First-principles data

formula & space group & method & remark & magnetic moment [μB/formula unit] \\
\hline
B₃Be₄Mg & P4/mmm, #123 & r2SCAN & - & 0.00 \\
AsFeLiO₃ & P1, #1 & r²SCAN+U & - & 0.00 \\
Br₄CuKRb & I4̄m2, #119 & HSE06 & another spin order may be lower & 1.00 \\
Cs2HfVBr6 & P-3m1 & WC & another spin order may be lower & 1.01 \\
Cu2BeI4 & I41/a & r²SCAN+rVV10 & - & 0.00 \\
Al₂Ti & I4₁/amd, #141 & r2SCAN & - & 0.00 \\
Cs₂MgPbTe₄ & Fddd, #70 & r²SCAN+rVV10 & - & 0.00 \\
spinel Cu2GeO4 & I41/amd & r2SCAN & - & 0.00 \\
Ni₆Pd₂Ru & Immm, #71 & PBEsol & doubtful; another spin order may be lower & 5.05 \\
CoPdRe₆ & P6̄m2, #187 & r2SCAN & - & 0.23 \\
F₂TlV & R3̄m, #166 & r²SCAN+U+rVV10 & - & 0.00 \\
Ti3Ni2Zn3 & P-62m & r2SCAN & - & 0.00 \\
AlH₆LiV & P3̄1c, #163 & r2SCAN & - & 0.00 \\
Ba₂O₆RuTi & I4/mmm, #139 & r2SCAN & another spin order may be lower & 2.0 \\
Bi₂HgPo₄ & R3̄m, #166 & optB86b-vdW & - & 0.00 \\
BaO₇Pr₂Sc₂ & I4/mmm, #139 & r2SCAN & another spin order may be lower & 4.00 \\